crystal & symmetry & case & method & coefficient of the T-linear term in the electronic heat capacity [mJ/(mol K²)] & expt. \\
\hline
V$_5$Fe & P4/mmm & - & PBEsol+DMFT & 19.020 & - \\
WC-type niobium nitride (NbN) & P-6m2 & +4.5% shear, axes [11-20] and [1-100] & PBEsol+DMFT & 0.322 & unstrained NbN (phase not stated): Sommerfeld coefficient = 2.6 mJ/(mol K²) (low-temperature specific heat) \\